First-principles data

Compound; Space group; Theory; Result
HfTi; R-3m, No. 166; PET-OMAD-S (machine-learned potential); "cell volume V (hexagonal axes) 115.4 Å³; number of formula units Z 3"
B2 NiAl; Pm-3m, No. 221; DFT (PBEsol); "conventional cell volume 23.47 Å³; number of formula units Z 1"
BiSb3O2S4; Cm, No. 8; DFT (r2SCAN); "unit-cell volume 461.3 Å³; number of atoms in the cell 20; volume per atom 23.07 Å³"
ZrPd2Co; P4/mmm; DFT-LDA; "unit cell volume (Z = 1) 56.91 Å³; volume per atom 14.23 Å³"
TaNi5; Cmmm, No. 65; PET-OMat-S (machine-learned potential); "cell volume (12 atoms) 141.6 Å³; volume per atom 11.80 Å³"
Ti2W3B6; I41md, No. 109; DFT (r2SCAN); unit cell volume (Z = 4) 430.3 Å³
Ge3Pb11; R3m; DFT (PBEsol); "unit cell volume (hexagonal axes, 42 atoms) 1553 Å³; volume per atom 36.98 Å³"
Ta2CrFe; Fm-3m, No. 225; DFT (PBEsol); "conventional cell volume 223.7 Å³; number of atoms in the cell 16"
BaIrSi; P213, No. 198; DFT (r2SCAN); unit cell volume (Z = 4) 292.9 Å³
Si2CGe; R3m, No. 160; RPBE+D3; "unit cell volume (hexagonal axes, Z = 3) 185.3 Å³; volume per atom 15.44 Å³"
PdNi2InSb; P3m1, No. 156; BEEF-vdW; "unit cell volume 86.04 Å³; number of formula units Z 1"
W4Ti3; R3m, No. 160; EAM (force field); "unit cell volume (hexagonal axes, Z = 3) 350.4 Å³; volume per atom 16.68 Å³"
Sc6ZnAlN2; Fm-3m, No. 225; DFT (r2SCAN); "unit-cell volume 678.8 Å³; number of atoms in the cell 40"
NaIrS2; P-3m1, No. 164; DFT (r2SCAN); volume of the conventional unit cell (4 atoms) 71.79 Å³
rhombohedral Sb; -; rVV10; cell volume V (hexagonal axes, 6 atoms) 198.1 Å³
InGaAl2P4; Cm, No. 8; WC; conventional cell volume (16 atoms) 349.2 Å³
BaCaCu; P4/nmm, No. 129; hybrid DFT (HSE06); volume of the conventional unit cell (Z = 2) 210.9 Å³
Li2In2Ta3NbN8; C222; SevenNet-0 (machine-learned potential); "unit cell volume 350.5 Å³; number of formula units Z 2; volume per atom 10.95 Å³"
Sn2Ge2Se3Te; Pm, No. 6; DFT-LDA; "unit cell volume (8 atoms) 199.1 Å³; volume per atom 24.89 Å³"
NbVN2; Ama2, No. 40; DFT (PBE); "conventional cell volume 313.8 Å³; number of formula units Z 8"
In4Al2N5Sb; P3m1; DFT (PBEsol); "unit cell volume 194.9 Å³; number of atoms in the cell 12"
CdGa; P-6m2, No. 187; DFT (PBEsol); "unit cell volume 40.05 Å³; number of atoms in the cell 2; volume per atom 20.03 Å³"
La2ZnHg5Si2; Amm2, No. 38; DFT (PBEsol); "unit cell volume 439.2 Å³; number of formula units Z 2; volume per atom 21.96 Å³"
antiperovskite ZnCNi3; -; DFT (PBE); "cell volume V 53.53 Å³; number of formula units Z 1"
Na2BaTiO4; I-42m, No. 121; DFT (r2SCAN); "unit cell volume 242.4 Å³; number of atoms in the cell 16"
ScTiAl2O6; R3; MACE-MPA-0 (machine-learned potential); "unit cell volume (hexagonal axes) 293.3 Å³; number of atoms in the cell 30"
CsKAgSb; Ama2, No. 40; Hartree-Fock; unit cell volume (16 atoms) 738.1 Å³
Heusler Pd2ZrAl; Fm-3m, No. 225; PBE+D3; "cell volume 260.2 Å³; number of atoms in the cell 16"
D022 VAl3; I4/mmm; PET-OMat-S (machine-learned potential); "volume of the unit cell 117.7 Å³; number of formula units Z 2"
NiCr2S4; C2/m; DFT (r2SCAN); volume of the unit cell (14 atoms) 228.5 Å³
BaF; Fddd, No. 70; DFT (r2SCAN); cell volume (Z = 16) 1058 Å³
HfZrSnC; P-3m1; DFT (r2SCAN); "conventional cell volume 141.5 Å³; number of atoms in the cell 8; volume per atom 17.69 Å³"